Simulation summary

RhSBr [C2/m] was studied in r²SCAN+rVV10, where its effective hole mass for density of states calculations equals 2.9 m0, its valence band effective density of states Nv at 300 K equals 1.2e+20 cm⁻³ and its splitting of the top two valence bands equals 0.17 eV.
Sb2Se3 [C2/m] was studied in r²SCAN+rVV10, where its effective hole mass for density of states calculations equals 0.83 m0, its valence band effective density of states Nv at 300 K equals 1.9e+19 cm⁻³ and its splitting of the top two valence bands equals 0.20 eV.
Within r²SCAN+rVV10, Lu(OH)2Cl [P21/m] is found to have an effective hole mass for density of states calculations of 2.4 m0, a valence band effective density of states Nv at 300 K of 9.2e+19 cm⁻³ and a splitting of the top two valence bands of 0.13 eV.
Within r²SCAN+rVV10, the lithium yttrium bromide LiYBr4 [P2/m] is found to have an effective hole mass for density of states calculations of 3.6 m0, a valence band effective density of states Nv at 300 K of 1.7e+20 cm⁻³ and a splitting of the top two valence bands of 0.17 eV.
SrCl6F2 [P-1] was studied in r²SCAN+rVV10, where its effective hole mass for density of states calculations equals 3.0 m0, its valence band effective density of states Nv at 300 K equals 1.3e+20 cm⁻³ and its splitting of the top two valence bands equals 0.21 eV.
Within r²SCAN+rVV10, ferroelastic Pb3(PO4)2 is found to have an effective hole mass for density of states calculations of 6.7 m0, a valence band effective density of states Nv at 300 K of 4.3e+20 cm⁻³ and a splitting of the top two valence bands of 0.01 eV.
Pb2HgO2F2 [C2/m] was studied in r²SCAN, where its effective hole mass for density of states calculations equals 2.0 m0, its valence band effective density of states Nv at 300 K equals 6.8e+19 cm⁻³ and its splitting of the top two valence bands equals 1.07 eV.
Within r²SCAN+rVV10, CuP4Se4I [Cmce] is found to have an effective hole mass for density of states calculations of 1.5 m0, a valence band effective density of states Nv at 300 K of 4.4e+19 cm⁻³ and a splitting of the top two valence bands of 0.09 eV.
AgPd2F11 [Ibam] was studied in r²SCAN+rVV10, where its effective hole mass for density of states calculations equals 9.4 m0, its valence band effective density of states Nv at 300 K equals 7.2e+20 cm⁻³ and its splitting of the top two valence bands equals 0.00 eV.
the calcium zirconium chloride CaZrCl6 [C2/m] was studied in r²SCAN+rVV10, where its effective hole mass for density of states calculations equals 5.9 m0, its valence band effective density of states Nv at 300 K equals 3.6e+20 cm⁻³ and its splitting of the top two valence bands equals 0.03 eV.
C12H12CdCl2N2O2 [P-1] was studied in r²SCAN+rVV10, where its effective hole mass for density of states calculations equals 5.6 m0, its valence band effective density of states Nv at 300 K equals 3.3e+20 cm⁻³ and its splitting of the top two valence bands equals 0.25 eV.